DFT results

According to r²SCAN+D3(BJ), AuSeCl in P-1 (in the AuSCl lattice) has a lowest optical phonon frequency at Γ (imaginary shown as negative) of 49.48 1/cm.
According to DFT-PBEsol, Pb2FeLiO6 in C2/c (remark: not the ground state) has a magnetic moment of 0.49 μB per atom.
At the DFT-r2SCAN level, Ga3CuTi2 in Fmmm shows an unscreened Drude plasma energy of 2.45 eV, a smallest principal Drude plasma energy ħω_p of 1.76 eV, an energy of the lowest plasmon mode of 15.47 eV, a solar absorptance at zero transmittance of 49 %, a daylight transmission at 10 nm thickness of 31 % and a bandwidth of hyperbolic dispersion of 0.00 eV.
At the DFT-r2SCAN level, Pd7Cu4Zn in P-3m1 shows a CIELAB lightness L* of 82, a CIELAB a* of 0.00, a CIELAB b* of 6 and a chroma (C*ab) of 6.
According to DFT-r2SCAN, Al2BiS4 in P4/nnc (at a temperature of 600 K) has a frequency at 50% cumulative lattice thermal conductivity of 35 1/cm and a frequency at 90% cumulative lattice thermal conductivity of 243 1/cm.
According to DFT-r2SCAN, ZnNi2Y2 in Immm (+2.25% shear deformation between [100] and [010]) has a mean NN distance of 2.613 Å, a shortest center-to-vertex distance in the Y coordination polyhedron of 2.806 Å and a first-shell Y bond distance (max.) of 3.526 Å.
At the r²SCAN + SOC level, PdNi4Nb in F-43m shows an orbital moment of Ni for a-axis magnetisation of 0.011 μB.
According to r²SCAN shifted to the HSE06 gap, PaGdSr2O6 in Fm-3m has a direct absorption onset at α = 10 μm⁻¹ of 6.03 eV, a direct absorption coefficient at 589 nm of 0.00 per μm and an ideal solar conversion efficiency of a 0.5 micron thick PV cell without phonon-assisted absorption of 0.0 %.
According to DFT-r2SCAN, Ga4PtLa in Cmcm has a Pt–Ga nearest-neighbor distance of 2.45 Å, a closest Ga–Ga contact distance of 2.65 Å and a La–Ga nearest-neighbor distance of 2.94 Å.
According to DFT-HSE06, Mo2Zn3O9 in P2_1/m has a theoretical band gap of 4.49 eV.
At the r²SCAN+rVV10 level, hexagonal In2ZnS4 (0001) in P-3m1 (S-terminated, with In beneath) shows a surface energy σ of 0.13 J/m^2.
According to DFT-r2SCAN, α-MnS in Fm-3m has an average on-site force constant of Mn of 62 N/m and an average on-site force constant of S of 96 N/m.
At the DFT-r2SCAN level, CuPtPdHf in I-4m2 shows a shear modulus G of 75.8 GPa, an elastic modulus of 202 GPa, a Poisson ratio of 0.33, a ρ of 14.7 g/cm^3, a bulk modulus of 198 GPa and a universal anisotropy factor AU of 0.88.
At the MACE-MPA-0 (machine-learned potential) level, Ga2Sc3In2N7 in I4mm (remark: without LO-TO splitting) shows an ω_max(Γ) of 643 1/cm.
At the DFT-PBEsol level, CuCd2InSe4 in Cm shows an atomic volume of 25.9 Å³/atom.
At the DFT-HSE06 level, CrSiS3 in C2/m shows a theoretical band gap of 2.31 eV.